GGA-PBE gives PbHgSe2 (R-3m) a volume of the conventional unit cell (hexagonal axes, 12 atoms) of 325.3 Å³.
SevenNet-l3i5+D3(BJ) (machine-learned potential) gives rhombohedral Al$_{2}$GaInO$_{6}$ (R3, rhombohedral) a volume of the conventional unit cell (hexagonal axes) of 297.5 Å³ and a number of formula units Z of 3.
r²SCAN predicts that monoclinic Br$_{2}$F$_{3}$Pu$_{2}$ (C2/m, monoclinic) has a volume of the conventional unit cell of 279.9 Å³ and a number of formula units Z of 2.
PET-OMat-S+D3(BJ) (machine-learned potential) predicts that Rb3LiGe4 (Pnma) has a volume of the conventional unit cell of 998.5 Å³ and a number of formula units Z of 4.
rev-vdW-DF2 gives trigonal AlBNP (P3m1, trigonal) a volume of the conventional unit cell (8 atoms) of 97.97 Å³ and a volume per atom of 12.25 Å³.
PET-MAD-S 1.6 (machine-learned potential) gives YInF6 (Fm-3m) a volume of the conventional unit cell of 612.0 Å³ and a number of formula units Z of 4.
GGA-PBEsol predicts that tetragonal CsNaO$_{12}$Os$_{4}$ (I-4m2, tetragonal) has a volume of the conventional unit cell of 513.4 Å³ and a number of formula units Z of 2.
GGA-PBEsol gives WC-type niobium(III) nitride a volume of the conventional unit cell (Z = 1) of 21.65 Å³.
PET-OMat-S (machine-learned potential) predicts that D0a MoNi$_{3}$ has a volume of the conventional unit cell of 94.42 Å³ and a number of formula units Z of 2.
r²SCAN gives triclinic AgAlCu$_{2}$Ni$_{12}$ (P-1, triclinic) a volume of the conventional unit cell (16 atoms) of 178.5 Å³.
GGA-PBE predicts that orthorhombic S$_{5}$SbTa (Cmcm, orthorhombic) has a volume of the conventional unit cell (28 atoms) of 992.1 Å³ and a volume per atom of 35.43 Å³.
DFT-LDA predicts that trigonal CuPd (P3m1, trigonal) has a volume of the conventional unit cell of 51.03 Å³ and a number of atoms in the cell of 4.
r²SCAN gives Sr3CaO4 (Pm-3m) a volume of the conventional unit cell of 131.3 Å³ and a number of formula units Z of 1.
r2SCAN+rVV10 predicts that tetragonal Ag$_{3}$Cl$_{4}$Cu (I-42m, tetragonal) has a volume of the conventional unit cell of 331.4 Å³ and a number of atoms in the cell of 16.
r2SCAN+rVV10 gives monoclinic Pt$_{3}$S$_{8}$Ti (C2/m, monoclinic) a volume of the conventional unit cell of 463.0 Å³ and a number of formula units Z of 2.
r²SCAN gives ZrGe2O6 (Pbcn) a volume of the conventional unit cell (Z = 4) of 358.9 Å³.
MS-B86bl gives tetragonal AgCuTi$_{2}$Zr$_{2}$ (P4mm, tetragonal) a volume of the conventional unit cell of 109.6 Å³ and a number of atoms in the cell of 6.
rev-vdW-DF2 gives Ga2InB3P6 (P3m1) a volume of the conventional unit cell of 200.6 Å³ and a number of formula units Z of 1.
PET-OMat-S (machine-learned potential) gives trigonal CN$_{3}$Nb$_{4}$ (P-3m1, trigonal) a volume of the conventional unit cell of 90.69 Å³ and a number of atoms in the cell of 8.
GGA-PBEsol gives tetragonal potassium zinc arsenide (KZn2As2) (I4/mmm, No. 139) a volume of the conventional unit cell (10 atoms) of 225.0 Å³ and a volume per atom of 22.50 Å³.
GGA-PBEsol gives triclinic Al$_{4}$CaMg$_{4}$N$_{8}$Sr (P1, triclinic) a volume of the conventional unit cell (18 atoms) of 218.6 Å³.
GGA-PBEsol predicts that hexagonal AlP$_{2}$ (P6/mmm, hexagonal) has a volume of the conventional unit cell (3 atoms) of 45.96 Å³.
WC gives cubic Li$_{2}$YZr (Fm-3m, cubic) a volume of the conventional unit cell of 342.6 Å³, a number of atoms in the cell of 16 and a volume per atom of 21.41 Å³.
EAM (force field) gives monoclinic Ag$_{6}$Pt$_{5}$ (C2/m, monoclinic) a volume of the conventional unit cell (Z = 2) of 339.2 Å³.